We ran r2SCAN+rVV10 on In3Te4I in C2 and found that its magnetic moment is 0.00 μB per formula unit.
We ran r2SCAN on RaYPt2 in Pmmn, No. 59 and found that its magnetic moment is 0.00 μB per formula unit.
We ran r2SCAN+rVV10 on WMoSe4 in P-6m2, No. 187 and found that its magnetic moment is 0.00 μB per formula unit.
When VPt3 in Fmmm, No. 69 is calculated with PBEsol, the magnetic moment is 0.48 μB per formula unit.
We ran r2SCAN+rVV10 on Si2ClF3 in Cm, No. 8 and found that its magnetic moment is 0.00 μB per formula unit.
We ran r2SCAN on ErMgNi in P-62m, No. 189 (remark: 4f moments left out) and found that its magnetic moment is 0.00 μB per formula unit.
We ran r2SCAN+rVV10 on NaUCl4 in C2/m, No. 12 and found that its magnetic moment is 3.0 μB per formula unit.
When La4Pb2Br in I-42d, No. 122 is calculated with PBE, the magnetic moment is 0.00 μB per formula unit.
We ran WC on CrO (chromium(II) oxide) in P42/mmc, No. 131 and found that its magnetic moment is 0.00 μB per formula unit.
When AgTaP2O6(P2O7) in P212121, No. 19 is calculated with r2SCAN, the magnetic moment is 0.00 μB per formula unit.
When Ca3Zn3W2O12 in Ia-3d, No. 230 is calculated with r2SCAN, the magnetic moment is 0.00 μB per formula unit.
When CaCrF5 in Immm, No. 71 is calculated with LDA+U, the magnetic moment is 0.00 μB per formula unit.
When Na5Ti2S6 in C2/c, No. 15 is calculated with r2SCAN, the magnetic moment is 1.00 μB per formula unit.
We ran LAK on MnGaAl2 in I4/mmm, No. 139 (remark: other calculations of this phase find no net moment) and found that its magnetic moment is 2.73 μB per formula unit.
We ran r2SCAN on CaRhSi in P21/c, No. 14 and found that its magnetic moment is 0.00 μB per formula unit.
When Ca2VTaO6 in P4/mmm is calculated with PBEsol (remark: another spin order may be lower), the magnetic moment is 1.84 μB per formula unit.
When CuIn3P2Te2 in P-4m2, No. 115 is calculated with r2SCAN, the magnetic moment is 0.00 μB per formula unit.
We ran revPBE+D3 on xenotime ytterbium phosphate and found that its magnetic moment is 1.00 μB per formula unit.
We ran r2SCAN on NaNiMnSe3 in P21/m, No. 11 and found that its magnetic moment is 2.23 μB per formula unit.
When MnGe2SeTe2 in P3m1, No. 156 is calculated with r2SCAN+rVV10 (remark: not the ground state), the magnetic moment is 5.00 μB per formula unit.
When Sr3GeS2 in C2/m is calculated with r2SCAN+rVV10, the magnetic moment is 0.00 μB per formula unit.
When Sn2SbAs3 in Immm, No. 71 is calculated with LDA, the magnetic moment is 0.00 μB per formula unit.
We ran r2SCAN on RbLuHgF6 in P-6, No. 174 and found that its magnetic moment is 0.00 μB per formula unit.
We ran HSE06 on Tl3AsO4 in Imm2 and found that its magnetic moment is 0.00 μB per formula unit.
We ran PBEsol on Ni5FeCo4 in P4/mmm (remark: another spin order may be lower) and found that its magnetic moment is 12.68 μB per formula unit.
When LiIrGe in P4/nmm, No. 129 is calculated with r2SCAN, the magnetic moment is 0.00 μB per formula unit.
We ran r2SCAN+D4 on Mo3Sb7 in Im-3m and found that its magnetic moment is 0.00 μB per formula unit.
When MoSiP3 in P-3m1, No. 164 is calculated with rev-vdW-DF2, the magnetic moment is 0.00 μB per formula unit.
When IrCo3Ni in Imm2, No. 44 is calculated with r2SCAN, the magnetic moment is 0.00 μB per formula unit.
We ran r2SCAN on Sc4Mg3Al in P4/mmm, No. 123 and found that its magnetic moment is 0.8 μB per formula unit.
We ran BLYP on Ti2Ga in P63/mmc, No. 194 and found that its magnetic moment is 0.00 μB per formula unit.
When MnGe2 in I4/mcm, No. 140 is calculated with MS0 (remark: other calculations of this phase find no net moment), the magnetic moment is 2.06 μB per formula unit.